Calculated properties

r2SCAN meta-GGA run on Sn₂CuCoSc₂ in P3m1 finished: volume of the conventional unit cell (6 atoms) = 113.2 Å³
GGA-PBEsol run on Cr₂W in I4/mmm finished: unit cell volume = 76.51 Å³, number of formula units Z = 2
PET-OMat-S (machine-learned potential) run on Ga₂Mn₆CN in P4/mmm finished: cell volume = 108.7 Å³, number of atoms in the cell = 10
r2SCAN+U run on Mn₃Cu₂Na₂O₁₀ in C2/m finished: unit cell volume = 398.1 Å³, number of formula units Z = 2, volume per atom = 11.71 Å³
MACE-MPA-0 (machine-learned potential) run on ordered MgS₀.₂Se₀.₂Te₀.₆ in R3m finished: volume of the unit cell (hexagonal axes) = 916.9 Å³, number of atoms in the cell = 30, volume per atom = 30.56 Å³
r2SCAN+rVV10 run on PdAs2S4 in C2/m finished: unit cell volume (Z = 2) = 335.9 Å³, volume per atom = 23.99 Å³
r2SCAN meta-GGA run on Fr3RbNa2BiAs in P3m1 finished: unit cell volume = 368.1 Å³, number of formula units Z = 1, volume per atom = 46.02 Å³
revPBE run on carbon dioxide in Fd3̄m finished: unit cell volume (Z = 8) = 258.7 Å³
PET-OMat-S (machine-learned potential) run on Mn2FeTe3 in R-3c finished: cell volume (hexagonal axes, 36 atoms) = 777.4 Å³
rigid-ion Morse (force field) run on ordered SrZr₀.₅Ti₀.₅O₃ in I4/m finished: cell volume = 262.0 Å³, number of atoms in the cell = 20
GGA-PBE run on Ga2O2Se in I4/mmm finished: unit-cell volume (10 atoms) = 139.4 Å³
r2SCAN meta-GGA run on AgPt₃La₄ in Pmm2 finished: unit cell volume = 208.6 Å³, number of atoms in the cell = 8, volume per atom = 26.08 Å³
r2SCAN meta-GGA run on MgCa₂SbAs in Cmc2₁ finished: unit cell volume = 544.9 Å³, number of atoms in the cell = 20
r2SCAN meta-GGA run on AlSrGe in P6̄m2 finished: unit cell volume (3 atoms) = 76.35 Å³
r2SCAN+D3(BJ)-ATM run on C6H6N2OS2 in P21 finished: cell volume V = 385.4 Å³, number of atoms in the cell = 34
GGA-PBEsol run on Na3VS2Se2 in Cmm2 finished: cell volume (Z = 2) = 657.6 Å³, volume per atom = 41.10 Å³
MACE-MPA-0 (machine-learned potential) run on Ti₂BiLaO₆ in R32 finished: unit-cell volume (hexagonal axes) = 377.9 Å³, number of formula units Z = 3, volume per atom = 12.60 Å³
r2SCAN meta-GGA run on perovskite strontium molybdenum trioxide in Pm3̄m finished: conventional cell volume (5 atoms) = 63.35 Å³
GGA-PBEsol run on KB₂AsO₆ in R3̄ finished: volume of the unit cell (hexagonal axes) = 346.9 Å³, number of formula units Z = 3
r2SCAN meta-GGA run on TiSrBaO₄ in C2/m finished: unit-cell volume (Z = 4) = 465.4 Å³, volume per atom = 16.62 Å³
SevenNet-l3i5 (machine-learned potential) run on MoSnO₅ in Amm2 finished: unit-cell volume (14 atoms) = 203.2 Å³
LAK run on AlB2-type lutetium diboride finished: unit cell volume (Z = 1) = 34.05 Å³
GGA-PBE run on LuCsSeTe in Pmm2 finished: unit-cell volume = 188.8 Å³, number of atoms in the cell = 4
optPBE-vdW run on PdTa in P4/nmm finished: volume of the conventional unit cell = 67.31 Å³, number of atoms in the cell = 4, volume per atom = 16.83 Å³
DFT-LDA run on ordered In₀.₅Ga₀.₂₅Al₀.₂₅Sb₀.₅As₀.₅ in Pmm2 finished: unit-cell volume (8 atoms) = 222.1 Å³
LAK run on HfSTe in F4̄3m finished: volume of the conventional unit cell (48 atoms) = 1412 Å³, volume per atom = 29.41 Å³
r2SCAN meta-GGA run on RhYTeO₆ in P3̄1c finished: unit cell volume (18 atoms) = 225.7 Å³
r2SCAN meta-GGA run on Ni₂Pt₄RuIrMo₈ in Imm2 finished: unit cell volume = 467.8 Å³, number of formula units Z = 2, volume per atom = 14.62 Å³
AM05 run on silver(I) iodate in Pca2₁ finished: volume of the conventional unit cell (Z = 8) = 624.8 Å³, volume per atom = 15.62 Å³
PET-OMat-S (machine-learned potential) run on AgNiLa in P6̄2m finished: volume of the conventional unit cell = 189.5 Å³, number of formula units Z = 3
GGA-PBEsol run on cadmium iron oxide in I4₁/amd finished: unit cell volume (28 atoms) = 324.1 Å³
PET-OMat-S (machine-learned potential) run on ordered Ba₀.₂₅Sr₀.₇₅Al₂ in P3m1 finished: conventional cell volume (12 atoms) = 293.7 Å³